calcium carbonate-IIIb was studied in r²SCAN shifted to the HSE06 gap, where its photon energy at which the direct absorption coefficient reaches 1 μm⁻¹ equals 7.37 eV, its calculated absorption onset relative to the band gap equals 0.27 eV, its photon energy at which the direct absorption coefficient reaches 10 μm⁻¹ equals 8.35 eV, its direct-transition absorption coefficient α(589 nm) equals 0.00 per μm and its ideal solar cell efficiency η (thickness L = 0.5 μm, direct absorption) equals 0.0 %.

SbSeBr (antimony selenobromide) in P3m1 (P3m1 order with 12% unlike pairs) was studied in HSE06+D3(BJ), where its density of states N(E) averaged over approximately EF ± 0.4 eV equals 0.332 states/eV per atom.

HoAu2In in Fm-3m was studied in r²SCAN, where its second-order elastic constant C11 equals 123 GPa, its second-order elastic constant C12 equals 97.3 GPa and its second-order elastic constant C44 equals 37.7 GPa.

CsBiIn2Br6 in R3 was studied in HSE, where its V/N equals 43.5 Å^3/atom.